Q: What does SevenNet-l3i5 (machine-learned potential) give for rhombohedral Mg2LaBiO6 (space group R-3)?
A: The unit-cell volume (hexagonal axes) is 426.4 Å³ and the number of formula units Z is 3.

Q: What does DFT-r2SCAN give for orthorhombic Hf5Rh6Pd (space group Immm)?
A: The unit-cell volume is 399.1 Å³ and the number of formula units Z is 2.

Q: What does DFT-PBEsol give for tetragonal MgSc3Cu2 (space group P4/mmm)?
A: The unit-cell volume (6 atoms) is 112.3 Å³.

Task: estimate the DFT-r2SCAN result for LaPd2Zn9 (space group I41/amd).
Answer: unit-cell volume (48 atoms) 769.0 Å³

Q: What does DFT-r2SCAN give for monoclinic LaLuF6 (space group C2/m)?
A: The unit-cell volume is 404.2 Å³ and the number of atoms in the cell is 32.

Q: What does DFT-r2SCAN give for tetragonal LaPtP (space group I41md)?
A: The unit-cell volume is 254.8 Å³, the number of formula units Z is 4 and the volume per atom is 21.23 Å³.

Task: estimate the r2SCAN+U+rVV10 result for monoclinic CoSeO3·H2O (space group P21/c).
Answer: unit-cell volume (32 atoms) 344.3 Å³

Q: What does DFT-r2SCAN give for monoclinic YNbO4 (space group P2/c)?
A: The unit-cell volume (12 atoms) is 146.6 Å³ and the volume per atom is 12.22 Å³.